First-principles data

Task: estimate the HSE06 result for K2Na2F5 (#12).
Answer: calculated bandgap energy 2.63 eV

Q: What does r2SCAN+rVV10 give for In3PTe3 (#31)?
A: The bulk/shear modulus ratio is 1.90, the longitudinal elastic wave velocity (vl) is 3.27 km s⁻¹, the shear wave velocity is 1.82 km s⁻¹, the average speed of sound is 2.03 km s⁻¹, the Debye temperature TD is 189 K and the minimal lattice thermal conductivity (k_min) is 0.38 W m-1 K-1.

Task: estimate the r²SCAN result for CuInHfS4 (Imma).
Answer: Cu RMS displacement per axis at 0 K 0.051 Å, In RMS displacement per axis at 0 K 0.042 Å, Hf RMS displacement per axis at 0 K 0.036 Å and S RMS displacement per axis at 0 K 0.050 Å

Task: estimate the r2SCAN + spin-orbit coupling result for conduction electrons in MgCdTe2 (#115).
Answer: maximum PF/τ at room temperature 2.1 ×10¹⁰ W/(m K² s), maximum PF/τ at 600 K 8.3 ×10¹⁰ W/(m K² s) and maximum PF/τ at 900 K 19 ×10¹⁰ W/(m K² s)